Simulation summary

Compound; Space group; Case; Functional; Remark; Result
Ca1 O5 Te2; No. 14; hydrogen at an interstitial site; HSE06; -; "E(+1/−1) - E_VBM 3.41 eV; E_CBM - E(+1/−1) 1.30 eV"
Ag3 Nb1 S4; No. 215; hydrogen at an interstitial site; HSE06; -; "E(+1/0) - E_VBM 1.21 eV; E_CBM - E(+1/0) 1.35 eV; E(0/−1) - E_VBM 1.93 eV; E_CBM - E(0/−1) 0.63 eV"
β-Ga2O3; -; hydrogen–iron complex (H_i–Fe_Ga); r²SCAN; -; "E(+2/+1) - E_VBM 0.16 eV; E(+1/0) - E_VBM 2.57 eV"
Si0.4N0.4O0.2 glass; -; gadolinium dopant on a silicon site, site-averaged; r²SCAN; "the same calculation in HSE06 failed its lab check in oxides; a learned potential made the glass"; E(0/−1) - E_VBM 0.26 eV
B6O; R-3m; N on O's site; r2SCAN with HSE06 band edges; further charges may be stable; "E(0/−1) - E_VBM 1.53 eV; E_CBM - E(0/−1) 1.27 eV"
m-ZrO2; -; vacancy–chlorine complex (V_Zr–Cl_O); PBE0; "Cl_O–v_Zr(+1) can rearrange into a lower defect; the host may rearrange around Cl_O–v_Zr(+1); Cl_O–v_Zr can rearrange into a lower defect"; E(+1/−1) - E_VBM 1.81 eV
F4 Sn1; No. 139; gallium dopant on a tin site; DD-RSH-CAM; further charges may be stable; "E(+1/0) - E_VBM 2.23 eV; E_CBM - E(+1/0) 7.31 eV; E(0/−1) - E_VBM 4.39 eV; E_CBM - E(0/−1) 5.14 eV"
ordered Ga0.75Al0.25N; No. 8; nitrogen-on-aluminum antisite defect; HSE06; -; "E(+2/+1) - E_VBM 0.65 eV; E_CBM - E(+2/+1) 3.08 eV; E(+1/0) - E_VBM 1.93 eV; E_CBM - E(+1/0) 1.79 eV; E(0/−1) - E_VBM 2.35 eV; E_CBM - E(0/−1) 1.38 eV"